First-principles data

Calculations on BaLiCuSi (R3m) (on the lattice of BaPdCuSi) with r2SCAN yield a DOS within ~0.2 eV of EF of 0.365 states/eV per atom, a Fermi velocity averaged over the Fermi surface of 4.829 10⁵ m/s, an isotropically averaged Drude plasma energy of 3.453 eV, a free-carrier plasma energy in the ab plane of 3.916 eV, a c-axis unscreened plasma energy of 2.259 eV and a ρ0λ averaged over transport directions of 23.44 10⁻¹⁶ Ω m².
With r2SCAN, we obtain for Y4Ge2C (Cmce) an EFG tensor eigenvalue Vzz for Ge of -5.89 ×10²¹ V/m², a quadrupole asymmetry parameter for germanium of 0.26, a Ge quadrupolar coupling constant CQ (absolute value) of 27.9 MHz, a max. NQR freq. (Ge) of 4.63 MHz, an EFG tensor eigenvalue Vzz for C of 1.12 ×10²¹ V/m² and a quadrupole asymmetry parameter for carbon of 0.12.
With r2SCAN, we obtain for BaFe2H6 (P6/mmm) (remark: the magnetic order is undecided) a total magnetic moment per atom of 0.0 Bohr magnetons per atom.
Calculations on CrTeSe4 (P2/m) with r2SCAN+rVV10 yield an elastic shear modulus of 21.0 GPa, a Young modulus of 52.7 GPa, a Poisson ratio (ν) of 0.25, a density ρ of 5.73 g/cm^3, a B of 26.4 GPa and a universal anisotropic index of 4.2.
With r2SCAN, we obtain for the (10-14) face of CaTaN2 (R-3m) an electron work function of 1.9 eV.
Calculations on In (101)/BeO (11−20) with r2SCAN+rVV10 with HSE06 band edges yield a Schottky barrier Φn of 4.81 eV.
Calculations on CdSn5Br12 (C2/m) with r2SCAN+rVV10 yield a mean Bader charge on cadmium atoms of 1.09 e, a mean Bader charge on tin atoms of 1.18 e and a mean Bader charge on bromine atoms of -0.58 e.
With r2SCAN, we obtain for K2RuOs3O12 (C2) an EFG tensor eigenvalue Vzz for K of -0.91 ×10²¹ V/m², a quadrupole asymmetry parameter for potassium of 0.25, a K quadrupolar coupling constant CQ (absolute value) of 1.32 MHz, a max. NQR freq. (K) of 0.668 MHz and a quadrupole asymmetry parameter for ruthenium of 0.96.
With r2SCAN, we obtain for Na3Sc2InS6 (C2/m) a ΔEf of -1.7 eV/atom.
With r2SCAN+rVV10, we obtain for BaPtBi2 (Cmcm) a density ρ of 10.2 g/cm^3.
Calculations on Rb2HgSnTe4 (I-42m) with HSE06 yield a theoretical direct band gap of 1.78 eV, a density ρ of 5.49 g/cm^3 and an energy above the lowest-energy combination of other phases of -6 meV per atom.
With r2SCAN, we obtain for AgZnGaS3 (Cm) a specific heat capacity at constant volume cV (T = 298 K) of 0.400 J g⁻¹ K⁻¹.
Calculations on a fluorine substitutional on oxygen in alpha-zinc metaphosphate (crystallographic site 8f, atomic coordinates (0.15, 0.26, 0.19)) with DD-RSH-CAM yield a transition level ε(1+/1-) measured from the VBM of 6.96 eV and a transition level ε(1+/1-) measured down from the CBM of 2.81 eV.
With optB88-vdW, we obtain for Sn3Si2 (I4_1/amd) a DOS within ~0.2 eV of EF of 0.088 states/eV per atom.
With PET-MAD-S 1.6+D3(BJ) (machine-learned potential), we obtain for HfTiSnS6 (Cm) an average volume per atom of 22 Å3/atom.
Calculations on Ca2AgF6 (P-1) with r2SCAN yield an average self-force constant of Ag of 197 N/m, an average self-force constant of Ca of 136 N/m and an average self-force constant of F of 90 N/m.